{"compound": "AsGa2P", "space_group": "R-3m", "method": "GFN1-xTB (tight binding)", "cell volume V (hexagonal axes) [Å³]": 585.8, "number of formula units Z": 6}
{"compound": "SrCa3Se4", "space_group": "Pm-3m", "method": "DFT-PBEsol", "unit cell volume [Å³]": 212.7, "number of formula units Z": 1, "volume per atom [Å³]": 26.58}
{"compound": "NbO4Y", "space_group": "P2/c", "method": "MACE-MPA-0 (machine-learned potential)", "cell volume (Z = 2) [Å³]": 152.8}
{"compound": "Bi2Pt2ScY", "space_group": "P-4m2", "method": "DFT (r2SCAN)", "volume of the conventional unit cell (6 atoms) [Å³]": 143.7}
{"compound": "LiAsF6", "space_group": "R-3", "method": "DFT-PBE", "cell volume V (hexagonal axes, Z = 3) [Å³]": 307.1}
{"compound": "AlRhRuTi", "space_group": "Imm2", "method": "hybrid DFT (HSE06)", "unit-cell volume [Å³]": 109.2, "number of formula units Z": 2}
{"compound": "rocksalt CTi", "space_group": "Fm-3m", "method": "GFN1-xTB (tight binding)", "conventional cell volume (Z = 4) [Å³]": 78.40, "volume per atom [Å³]": 9.800}
{"compound": "ordered Si0.5Sn0.25Ge0.25", "space_group": "P4/mmm", "method": "PET-OMAD-S (machine-learned potential)", "unit cell volume (4 atoms) [Å³]": 78.55}
{"compound": "Hf2Nb2Si4TaTi", "space_group": "P2/m", "method": "hybrid DFT (HSE06)", "conventional cell volume [Å³]": 162.3, "number of atoms in the cell": 10}
{"compound": "Cr2SiOSe4", "space_group": "R3m", "method": "r2SCAN+rVV10", "unit cell volume (hexagonal axes) [Å³]": 5069, "number of atoms in the cell": 240}
{"compound": "C10H8CdN2O2S2", "space_group": "P2_1/c", "method": "r2SCAN+rVV10", "cell volume V [Å³]": 527.0, "number of formula units Z": 2}
{"compound": "O4PYb", "space_group": "I4_1/amd", "method": "vdW-DF-cx", "unit cell volume (Z = 4) [Å³]": 281.3, "volume per atom [Å³]": 11.72}
{"compound": "CuNbO3", "space_group": "C2/m", "method": "vdW-DF-cx", "unit cell volume (Z = 8) [Å³]": 545.2}
{"compound": "AgCl2I", "space_group": "C2/m", "method": "r2SCAN+rVV10", "unit-cell volume (Z = 2) [Å³]": 216.8}
{"compound": "NO2SrV", "space_group": "P4mm", "method": "DFT (r2SCAN)", "volume of the unit cell (5 atoms) [Å³]": 62.52, "volume per atom [Å³]": 12.50}
{"compound": "CdPb2S4Sn", "space_group": "R-3m", "method": "BEEF-vdW", "unit-cell volume (hexagonal axes, Z = 3) [Å³]": 613.1}
{"compound": "N3TaTi2", "space_group": "I4/mmm", "method": "DFT (LDA)", "unit cell volume (Z = 2) [Å³]": 114.5, "volume per atom [Å³]": 9.543}
{"compound": "Se8TiVW2", "space_group": "Cmm2", "method": "PET-OMAD-S (machine-learned potential)", "volume of the conventional unit cell [Å³]": 501.2, "number of formula units Z": 2}
{"compound": "Rh4SiZn3", "space_group": "R-3m", "method": "DFT (r2SCAN)", "cell volume V (hexagonal axes, 24 atoms) [Å³]": 312.2}
{"compound": "ordered SnHgSe0.5Te1.5", "space_group": "R-3m", "method": "DFT (r2SCAN)", "unit cell volume (hexagonal axes) [Å³]": 692.8, "number of atoms in the cell": 24}
{"compound": "Mo2Ta", "space_group": "I4/mmm", "method": "DFT-PBE", "unit cell volume [Å³]": 98.99, "number of atoms in the cell": 6, "volume per atom [Å³]": 16.50}
{"compound": "As16In8Mg4RuSn3", "space_group": "I-4m2", "method": "HSEsol", "unit cell volume [Å³]": 1716, "number of atoms in the cell": 64}
{"compound": "RbCeNiSe3", "space_group": "Cmcm", "method": "r2SCAN+rVV10", "unit cell volume (Z = 4) [Å³]": 663.6}
{"compound": "Si3Sn", "space_group": "I4/mmm", "method": "DFT-PBEsol", "unit cell volume [Å³]": 140.8, "number of formula units Z": 2, "volume per atom [Å³]": 17.60}
{"compound": "Au3Cr2Pd4", "space_group": "C2/m", "method": "DFT (r2SCAN)", "volume of the unit cell (Z = 2) [Å³]": 283.1, "volume per atom [Å³]": 15.73}
{"compound": "In3Sc5", "space_group": "P6_3/mcm", "method": "DFT-PBEsol", "volume of the unit cell (16 atoms) [Å³]": 369.2}
{"compound": "AuGe2Se2", "space_group": "C2/m", "method": "r2SCAN+rVV10", "volume of the conventional unit cell (Z = 4) [Å³]": 456.2}
{"compound": "pyrochlore O7Ti2Y2", "method": "hybrid DFT (HSE06)", "unit cell volume [Å³]": 1020, "number of atoms in the cell": 88}
{"compound": "Zn4STe3", "space_group": "Amm2", "method": "Stillinger-Weber (force field)", "unit cell volume [Å³]": 417.3, "number of atoms in the cell": 16}
{"compound": "Ni2O6Sr3", "space_group": "R-3c", "method": "DFT (r2SCAN)", "cell volume (hexagonal axes) [Å³]": 836.9, "number of formula units Z": 6}
{"compound": "Ni3Be5", "space_group": "Im-3m", "method": "DFT (r2SCAN)", "volume of the unit cell (Z = 2) [Å³]": 136.8, "volume per atom [Å³]": 8.550}
{"compound": "Mo4W", "space_group": "I4/mmm", "method": "MACE-MPA-0 (machine-learned potential)", "unit cell volume [Å³]": 160.8, "number of formula units Z": 2}